* Au2SnAs in R-3m: DFT (r2SCAN) C11 122 GPa, C12 72.0 GPa, C13 90.2 GPa, C33 109 GPa, C44 42.4 GPa, C14 24.4 GPa
* NaHgBF4 in C2/m: DFT (r2SCAN) ⟨V_Bader⟩(Na) 8.9 Å3, ⟨V_Bader⟩(Hg) 37.6 Å3, ⟨V_Bader⟩(B) 1.0 Å3, ⟨V_Bader⟩(F) 15.5 Å3
* cubic CdSe(100)/tetragonal Sr3Ti2O7(001) junction: r2SCAN+rVV10 with HSE06 band edges ΔE_v (CdSe relative to Sr3Ti2O7) 0.947 eV, ΔE_c (CdSe relative to Sr3Ti2O7) -1.12 eV
* gallium niobate in C2/m, vacant oxygen site, 4i site at (0.14, 0, 0.02), under the growth conditions most favorable for the defect: r2SCAN with HSE06 band edges E_f(q = +2, E_F = E_VBM) -4.93 eV, E_f(q = +1, E_F = E_VBM) -1.11 eV, E_f(q = 0, E_F = E_VBM) 1.87 eV, E_f(q = -1, E_F = E_VBM) 5.95 eV, E_f(q = -2, E_F = E_VBM) 11.22 eV
* ordered BaS0.2Se0.8 in Immm, +1.6% axial strain in the [010] direction: DFT (PBEsol) ΔE vs. the undeformed cell 2.329 meV/atom, applied uniaxial stress (σ > 0 for tension) 1.312 GPa
* hexagonal YSi2(11-20)/cubic HgF2(111) stack: r2SCAN+rVV10 shortest distance across the interface 1.71 Å, potential step due to the interface dipole -2.52 eV
* C14 CaMg2: LAK a-axis lattice constant 6.230 Å, cell parameter along the c axis 10.014 Å [expt.: a = 6.22, c = 10.1 Å (MgZn2 type (C14))]
* RbAmPS4 in P21/m: r2SCAN+rVV10 shifted to the HSE06 gap computed optical absorption onset relative to E_g 0.24 eV, optical absorption edge at 10 μm⁻¹ (direct transitions only) 2.20 eV, 589 nm absorption coefficient due to k-conserving transitions 5.3 per μm, maximum theoretical PV efficiency for a 0.5-micrometer-thick absorber (direct absorption only) 24.6 %
* C16H12FeO2Se in P-1: r2SCAN+rVV10 volume per atom 10.7 A^3/atom
* BaSn(PO4)2 in C2/m, neutral Ba vacancy, Ba-rich: DFT (r2SCAN) energy of formation with atoms fixed at their unrelaxed positions 12.73 eV, net moment change 2 Bohr magnetons
* Y7V8WO32 in I-4: r2SCANh computed band-gap energy 1.24 eV
* Ga2GeSe in I-42d: DD-RSH-CAM with spin-orbit coupling computed band-gap energy 1.31 eV
* BiCuTe2 in Pnma: r2SCAN+rVV10 modulus of rigidity 19.0 GPa, E-modulus 49.5 GPa, Poisson ratio 0.30, calculated density 7.38 g/cm^3, bulk modulus 41.3 GPa, universal anisotropy index (5G_V/G_R + K_V/K_R − 6) 0.36
* Rb2NaGaF6 in Fm-3m: DFT (r2SCAN) closest Ga–F contact distance 1.90 Å, closest Na–F contact distance 2.29 Å, closest Rb–F contact distance 2.97 Å
* Ba2MgBi2 in Ibam, electrons as charge carriers: HSE06+SOC maximum PF/τ at 300 K with a Seebeck coefficient of at least 100 μV/K in magnitude 6.0 ×10¹⁰ W/(m K² s)
* Tl3PuS3 in P21/m: r2SCAN+rVV10 effective DOS N_v (T = 300 K) 5.8e+19 per cm³, splitting between the top valence band and the next same-spin band 0.22 eV, ΔE to VB top of opposite spin 1.23 eV
* ZrSbH in P-6m2: DFT (r2SCAN) mean net atomic charge of Zr from Bader analysis 1.64 e, mean net atomic charge of Sb from Bader analysis -1.06 e, mean net atomic charge of H from Bader analysis -0.58 e
* CuCN in P6mm, +1.2% biaxial strain in the (11-20) plane: DFT (PBEsol) volume per atom 15.1 A^3/atom
* CeEuAu2 in P21/m: DFT (r2SCAN) local magnetic moment on Ce 1.09 Bohr magnetons, local magnetic moment on Eu 6.84 Bohr magnetons
* W2AlGe3 in P4mm: DFT (r2SCAN) mean imaginary part of the interband dielectric function from 800 to 2500 nm 13
* KNaSi2O5 in P21/c: DFT (r2SCAN) abs(C_Q) for Na 3.23 MHz, highest-frequency Na NQR line 1.81 MHz
* tin(II) oxalate in C2/c, -1.5% biaxial strain in (001), no Poisson relaxation: r2SCAN+rVV10 (remark: doubtful) directionally averaged hole effective mass (harmonic mean) 1.539 m0
* Ca6VO8 in Fm-3m: r2SCAN+U calculated density 3.36 g/cm^3, E_compound − E_competing phases 28 meV/atom
* Sb4O2S2TeSe in Cm, +1% axial strain in the [010] direction: PET-OMat-S+D3(BJ) (machine-learned potential) lowest optical phonon frequency at Γ (imaginary shown as negative) 36.69 1/cm